With r²SCAN, we obtain for Li2ZnSnS4 (space group Pc) (remark: signs depend on the cell's orientation) a piezoelectric tensor component e11 of -0.28 C/m2, a piezoelectric tensor component e12 of 0.15 C/m2, a piezoelectric tensor component e13 of 0.18 C/m2, a piezoelectric tensor component e15 of -0.01 C/m2, a piezoelectric tensor component e24 of 0.01 C/m2 and a piezoelectric tensor component e26 of 0.15 C/m2.
Calculations on Cu4HfSe4 (space group I-42m) with r²SCAN (remark: signs depend on the cell's orientation) yield a piezoelectric tensor component e14 of 0.00 C/m2 and a piezoelectric tensor component e36 of -0.10 C/m2.
Calculations on tetragonal MgCd2ZnTe4 (space group #82) with r2SCAN+rVV10 and r2SCAN (remark: signs depend on the cell's orientation) yield a piezoelectric tensor component e14 of -0.09 C/m2, a piezoelectric tensor component e15 of 0.01 C/m2, a piezoelectric tensor component e31 of 0.00 C/m2 and a piezoelectric tensor component e36 of -0.07 C/m2.
Calculations on tetragonal Ti3Ni4Bi4 (space group #121) with r²SCAN (remark: signs depend on the cell's orientation) yield a piezoelectric tensor component e14 of -0.56 C/m2 and a piezoelectric tensor component e36 of -0.57 C/m2.
With r²SCAN, we obtain for tetragonal BaSrAg2S2F2 (space group #99) (remark: signs depend on the cell's orientation) a piezoelectric tensor component e15 of -0.26 C/m2, a piezoelectric tensor component e31 of -0.18 C/m2 and a piezoelectric tensor component e33 of 0.00 C/m2.
Calculations on MgCdGe2As4 (space group I-4) with r2SCAN+rVV10 and r2SCAN (remark: signs depend on the cell's orientation) yield a piezoelectric tensor component e14 of 0.08 C/m2, a piezoelectric tensor component e15 of 0.03 C/m2, a piezoelectric tensor component e31 of 0.05 C/m2 and a piezoelectric tensor component e36 of -0.01 C/m2.